Calculated properties

Crystal	Space group	Method	Total magnetic moment per formula unit [μB]
K8Ag4InAl3As8	Pccm	r2SCAN+rVV10	0.00